| Crystal | Method | Remark | Result |
|---|---|---|---|
| Zr-terminated Zr2SnC(0001) covered by Re(0001) | r²SCAN+rVV10 | - | reversible work per unit area to separate the interface into two free surfaces 4.65 J m-2; Wad (capped at 2γ_metal) 4.65 J m-2; wetting angle 63 deg; equilibrium interfacial distance d0 2.48 angstrom |
| Pm-3m YPt3(110) on Imm2 Cu2GeTe3(010) | r²SCAN+rVV10 | - | work per unit area to separate the interface into two free surfaces 1.98 J m-2; minimum distance across the interface d_min 2.51 angstrom; contact potential 0.18 eV |
| SrCaSi(001) grown on KNdS2(0001) | r²SCAN+rVV10 | - | work per unit area to separate the interface into two free surfaces 0.655 J m-2; minimum distance across the interface d_min 2.97 angstrom; interface dipole potential 3.11 eV |
| TiO2(112) [I4_1/amd] grown on AgAuF4(100) | r²SCAN+rVV10 | - | work per unit area to separate the interface into two free surfaces 0.612 J m-2; minimum distance across the interface d_min 2.15 angstrom; interface dipole potential 0.756 eV |
| Cmcm ScGe2(010) on R-3m KNdS2(10-14) | r²SCAN+rVV10 | this method failed a lab check: work of separation | work per unit area to separate the interface into two free surfaces 0.82 J m-2 |
| Ba2ZrS4(001) grown on InGa3N4(010) [wurtzite (11-20)] | r²SCAN+rVV10 | - | work per unit area to separate the interface into two free surfaces 0.78 J m-2; minimum distance across the interface d_min 2.42 angstrom; interface dipole potential -1.21 eV |
| WP2(111) grown on BaMg2As2(0001) | r²SCAN+rVV10 | this method failed a lab check: work of separation | work per unit area to separate the interface into two free surfaces 1.24 J m-2 |
| C2/c Ta2O5(110) on R-3c Al2O3(01-12), fit 2 | r²SCAN+rVV10 | - | work per unit area to separate the interface into two free surfaces 1.37 J m-2; minimum distance across the interface d_min 1.89 angstrom; interface dipole potential -0.237 eV |
| LaOCl(001) covered by Mg(0001) | r²SCAN+rVV10 | this method failed a lab check: a work of adhesion's change between two substrates | reversible work per unit area to separate the interface into two free surfaces 0.220 J m-2; Wad (capped at 2γ_metal) 0.225 J m-2; wetting angle 131 deg |
| Sb(0001) on Sn-ended Ti2SnC(0001) (211 MAX structure) | r²SCAN+rVV10 | - | reversible work per unit area to separate the interface into two free surfaces 0.640 J m-2; wetting angle 0 deg; equilibrium interfacial distance d0 2.90 angstrom |
| Mo(110) grown on trigonal Si3N4(10-10) | r²SCAN+rVV10 | this method failed a lab check: work of separation | work per unit area to separate the interface into two free surfaces 3.63 J m-2 |
| PtAs2(100) grown on RbF(100) | r²SCAN+rVV10 | - | work per unit area to separate the interface into two free surfaces 0.243 J m-2; minimum distance across the interface d_min 3.49 angstrom; interface dipole potential 0.690 eV |
| Im-3m Li(100) on I4/mcm Cr5B3(101), fit 3 | r²SCAN+rVV10 | - | work per unit area to separate the interface into two free surfaces 2.65 J m-2; minimum distance across the interface d_min 2.09 angstrom; contact potential -1.83 eV |
| InS(010) grown on Mg4Nb2O9(0001) | r²SCAN+rVV10 | - | work per unit area to separate the interface into two free surfaces 0.459 J m-2; minimum distance across the interface d_min 2.55 angstrom; interface dipole potential 0.244 eV |
| BaCu2O2(001) grown on TiPtGe(100) | r²SCAN+rVV10 | - | work per unit area to separate the interface into two free surfaces 2.22 J m-2; minimum distance across the interface d_min 1.94 angstrom; interface dipole potential -2.53 eV |
| P21/c SrBiO3(011) on P63/mmc ScAl3C3(0001) | r²SCAN+rVV10 | - | work per unit area to separate the interface into two free surfaces 3.20 J m-2; minimum distance across the interface d_min 1.98 angstrom |
| ZrN(100) grown on BaHCl(001) | r²SCAN+rVV10 | this method failed a lab check: work of separation | work per unit area to separate the interface into two free surfaces 0.45 J m-2 |
| HfSi(111) covered by Ta(110) | r²SCAN+rVV10 | this method failed its lab check | reversible work per unit area to separate the interface into two free surfaces 3.88 J m-2; Wad (capped at 2γ_metal) 3.88 J m-2; wetting angle 69 deg |
| P63/mmc Nb4AlC3(0001) on R-3c Al2O3(0001) | r²SCAN+rVV10 | this method failed a lab check: work of separation | work per unit area to separate the interface into two free surfaces 1.57 J m-2 |
| Au(111) grown on Li3As(0001) | r²SCAN+rVV10 | this method failed a lab check: work of separation | work per unit area to separate the interface into two free surfaces 1.11 J m-2 |
| Au(111) on WSi2(001) (molybdenum disilicide structure) | r²SCAN+rVV10 | - | reversible work per unit area to separate the interface into two free surfaces 2.59 J m-2; Wad (capped at 2γ_metal) 2.45 J m-2; wetting angle 0 deg; equilibrium interfacial distance d0 2.06 angstrom |
| Nb2C(0001) covered by Cr(110) | r²SCAN+rVV10 | - | reversible work per unit area to separate the interface into two free surfaces 5.05 J m-2; Wad (capped at 2γ_metal) 5.05 J m-2; equilibrium interfacial distance d0 2.39 angstrom |
| BiOCl(001) grown on As2Te3(001), fit 2 | r²SCAN+rVV10 | - | work per unit area to separate the interface into two free surfaces 0.251 J m-2; minimum distance across the interface d_min 3.34 angstrom; interface dipole potential 0.0797 eV |
| ZrSi(001) grown on Ag(111) | r²SCAN+rVV10 | - | work per unit area to separate the interface into two free surfaces 2.16 J m-2; minimum distance across the interface d_min 2.60 angstrom; contact potential -0.909 eV |